First-principles data

r2SCAN+U gives triclinic MnNi3Li3O8 (P-1, triclinic) a spacing between the uppermost valence band and the next one of like spin of 0.15 eV.
r2SCAN gives the Bi_{Si}-Ge_{Si} associate in diamond cubic Si a lowest energy found relative to the nearest-neighbour configuration for defects 3.85 Å apart in charge state +1 of 0.04 eV, a lowest energy found relative to the nearest-neighbour configuration for defects 4.52 Å apart in charge state +1 of 0.02 eV and a lowest energy found relative to the nearest-neighbour configuration for defects 5.45 Å apart in charge state +1 of 0.03 eV.
r2SCAN + spin-orbit coupling gives monoclinic ordered SnBr0.5Cl1.5 (C2/m, monoclinic) an electronic band gap at the r2SCAN+SOC level of 2.72 eV.
r2SCAN predicts that orthorhombic AuRhFe (Cmcm, orthorhombic) has a calculated band-gap energy of 0.00 eV.
HSE06 gives ilmenite-type TiZnO3 a volume per atom of 10.3 Å3/atom.
r2SCAN+rVV10 predicts that Y8MgS4 (I4/m) has a mean Bader charge on yttrium atoms of 1.05 e, a mean Bader charge on magnesium atoms of -1.29 e and a mean Bader charge on sulfur atoms of -1.78 e.
HSE06 + spin-orbit coupling predicts that holes in the valence band of double perovskite NbInBa2O6 has a S (300 K, doping 1e+18 cm⁻³) of 743 uV/K, a S (300 K, doping 1e+19 cm⁻³) of 545 uV/K, a S (300 K, doping 1e+20 cm⁻³) of 348 uV/K and a S (300 K, doping 1e+21 cm⁻³) of 164 uV/K.
r2SCAN+rVV10 predicts that KTl2BiBr6 (R3) has an effective mass of electrons in the (001) plane of 1.6 m0 and a me* along c of 1.6 m0.